First-principles data

Within r²SCAN+rVV10, Rb₄InGe₃Br₁₂ (Im3̄m) is found to have an EFG asymmetry parameter η at the Ge site of 0.00, a magnitude of e²qQ/h at the Ge site of 14.2 MHz and a highest NQR transition frequency for Ge of 2.36 MHz.
Within r²SCAN, intermetallic La₄RhAu (P4/mcc) is found to have an EFG asymmetry parameter η at the La site of 0.53 and an EFG asymmetry parameter η at the Rh site of 0.00.
Within r²SCAN, intermetallic NbNiAuZn (P4mm) is found to have an EFG asymmetry parameter η at the Nb site of 0.00, a V_zz(Ni) of 0.38 ×10²¹ V/m² and an EFG asymmetry parameter η at the Ni site of 0.00.
Within r²SCAN, intermetallic TaNbIr₂ (P4/mmm) is found to have an EFG asymmetry parameter η at the Ta site of 0.00 and an EFG asymmetry parameter η at the Nb site of 0.00.
NaEuB12 (Fm-3m) was studied in r²SCAN, where its EFG asymmetry parameter η at the B site equals 0.17, its magnitude of e²qQ/h at the B site equals 1.42 MHz and its highest NQR transition frequency for B equals 0.711 MHz.
Within r²SCAN, Cs₄CaPb₃F₁₂ (cesium calcium lead fluoride) (Im3̄m) is found to have an EFG asymmetry parameter η at the Pb site of 0.00.
Within r²SCAN, intermetallic HfMnPt₆ (P4/mmm) is found to have an EFG asymmetry parameter η at the Hf site of 0.00, a V_zz(Mn) of 0.48 ×10²¹ V/m² and an EFG asymmetry parameter η at the Mn site of 0.00.
SrMo₄O₁₂ (strontium molybdenum oxide) (Im3̄m) was studied in r²SCAN+U, where its EFG asymmetry parameter η at the O site equals 0.34, its magnitude of e²qQ/h at the O site equals 1.72 MHz and its highest NQR transition frequency for O equals 0.505 MHz.
intermetallic Mg₂NiPd (P4/mmm) was studied in r²SCAN, where its EFG asymmetry parameter η at the Pd site equals 0.00, its magnitude of e²qQ/h at the Pd site equals 4.46 MHz and its highest NQR transition frequency for Pd equals 1.34 MHz.